DFT results

r2SCAN meta-GGA gives Ni7GaAs2 (I4/mmm) a unit cell volume (Z = 2) of 246.4 Å³ and a volume per atom of 12.32 Å³.
r2SCAN+rVV10 gives rhombohedral ScCr₃As₃ (#160) a volume of the unit cell (hexagonal axes, Z = 3) of 372.3 Å³.
r2SCAN meta-GGA gives PdNiSi2 (Pmm2) a unit cell volume (4 atoms) of 51.34 Å³ and a volume per atom of 12.83 Å³.
r2SCAN+rVV10 gives SbTeI (C2/m) a unit cell volume (Z = 4) of 428.4 Å³ and a volume per atom of 35.70 Å³.